Computed values

crystal  space group  method  result
AuCu₂Ca₅  I4/mcm  DFT-r2SCAN  principal EFG component Vzz at the Cu site -2.25 ×10²¹ V/m²; EFG asymmetry parameter η at the Cu site 0.38; magnitude of the Cu quadrupole coupling constant 12.0 MHz; highest nuclear quadrupole resonance frequency of copper 6.12 MHz
UTlSe₃  C2/m  r²SCAN+rVV10  principal EFG component Vzz at the Tl site 11.5 ×10²¹ V/m²; EFG asymmetry parameter η at the Tl site 0.67
Hg₃AsSe₄I  P6₃mc  r²SCAN+rVV10  principal EFG component Vzz at the As site -14.2 ×10²¹ V/m²; EFG asymmetry parameter η at the As site 0.00; magnitude of the As quadrupole coupling constant 107 MHz; highest nuclear quadrupole resonance frequency of arsenic 53.4 MHz; principal EFG component Vzz at the I site 5.33 ×10²¹ V/m²; EFG asymmetry parameter η at the I site 0.00
Sn₃FeAg₂Se₈  R-3m  DFT-r2SCAN  principal EFG component Vzz at the Ag site 4.52 ×10²¹ V/m²; EFG asymmetry parameter η at the Ag site 0.04; principal EFG component Vzz at the Sn site 4.43 ×10²¹ V/m²; EFG asymmetry parameter η at the Sn site 0.44
Sr3Pd7Al2  R-3m  DFT-r2SCAN  principal EFG component Vzz at the Al site -2.95 ×10²¹ V/m²; EFG asymmetry parameter η at the Al site 0.00; magnitude of the Al quadrupole coupling constant 10.5 MHz; highest nuclear quadrupole resonance frequency of aluminum 3.14 MHz
SnInSc₆  P4/mmm  DFT-r2SCAN  principal EFG component Vzz at the In site -0.13 ×10²¹ V/m²; EFG asymmetry parameter η at the In site 0.00; magnitude of the In quadrupole coupling constant 2.44 MHz; highest nuclear quadrupole resonance frequency of indium 0.406 MHz; principal EFG component Vzz at the Sn site -0.48 ×10²¹ V/m²; EFG asymmetry parameter η at the Sn site 0.00
Hg₄RaF₁₂  Im-3m  DFT-r2SCAN  principal EFG component Vzz at the Ra site 0.00 ×10²¹ V/m²; principal EFG component Vzz at the F site 18.7 ×10²¹ V/m²; EFG asymmetry parameter η at the F site 0.13
RhYCaGe₂  C2/m  DFT-r2SCAN  principal EFG component Vzz at the Rh site 5.30 ×10²¹ V/m²; EFG asymmetry parameter η at the Rh site 0.35
Sn₂Nb₃ScC₂  P3m1  DFT-r2SCAN  principal EFG component Vzz at the Sc site 1.77 ×10²¹ V/m²; EFG asymmetry parameter η at the Sc site 0.00; magnitude of the Sc quadrupole coupling constant 9.41 MHz; highest nuclear quadrupole resonance frequency of scandium 2.02 MHz
BiPd₄Sr₂As₃  P-4m2  DFT-r2SCAN  principal EFG component Vzz at the Sr site 1.52 ×10²¹ V/m²; EFG asymmetry parameter η at the Sr site 0.10; magnitude of the Sr quadrupole coupling constant 11.2 MHz; highest nuclear quadrupole resonance frequency of strontium 1.87 MHz; principal EFG component Vzz at the Bi site -56.0 ×10²¹ V/m²; EFG asymmetry parameter η at the Bi site 0.00
C₁₆H₁₀I₂O₂  C2/c  r²SCAN+rVV10  principal EFG component Vzz at the O site -17.7 ×10²¹ V/m²; EFG asymmetry parameter η at the O site 0.29; magnitude of the O quadrupole coupling constant 11.0 MHz; highest nuclear quadrupole resonance frequency of oxygen 3.24 MHz; principal EFG component Vzz at the I site 116 ×10²¹ V/m²; EFG asymmetry parameter η at the I site 0.09
HgMo6S8  R-3  DFT-r2SCAN  principal EFG component Vzz at the Mo site 1.54 ×10²¹ V/m²; EFG asymmetry parameter η at the Mo site 0.81; magnitude of the Mo quadrupole coupling constant 0.817 MHz; highest nuclear quadrupole resonance frequency of molybdenum 0.223 MHz
SnFe₃Sc₂  P6₃/mmc  DFT-r2SCAN  principal EFG component Vzz at the Sc site -0.75 ×10²¹ V/m²; EFG asymmetry parameter η at the Sc site 0.00; magnitude of the Sc quadrupole coupling constant 3.99 MHz; highest nuclear quadrupole resonance frequency of scandium 0.856 MHz; principal EFG component Vzz at the Fe site -5.82 ×10²¹ V/m²; EFG asymmetry parameter η at the Fe site 0.03
Ga₃RhSc₃Ge₂  P-62m  DFT-r2SCAN  principal EFG component Vzz at the Sc site 1.25 ×10²¹ V/m²; EFG asymmetry parameter η at the Sc site 0.26; magnitude of the Sc quadrupole coupling constant 6.67 MHz; highest nuclear quadrupole resonance frequency of scandium 1.42 MHz; principal EFG component Vzz at the Rh site 3.30 ×10²¹ V/m²; EFG asymmetry parameter η at the Rh site 0.00
In₆Rh₄Ca  I-42m  DFT-r2SCAN  principal EFG component Vzz at the Ca site 2.92 ×10²¹ V/m²; EFG asymmetry parameter η at the Ca site 0.00; magnitude of the Ca quadrupole coupling constant 2.88 MHz; highest nuclear quadrupole resonance frequency of calcium 0.618 MHz; principal EFG component Vzz at the Rh site 6.61 ×10²¹ V/m²; EFG asymmetry parameter η at the Rh site 0.01
C₁₀H₁₆Cl₄CoN₆O₂  C2/c  r²SCAN+rVV10  principal EFG component Vzz at the Co site 2.60 ×10²¹ V/m²; EFG asymmetry parameter η at the Co site 0.39; magnitude of the Co quadrupole coupling constant 26.4 MHz; highest nuclear quadrupole resonance frequency of cobalt 5.57 MHz; principal EFG component Vzz at the O site -13.7 ×10²¹ V/m²; EFG asymmetry parameter η at the O site 0.51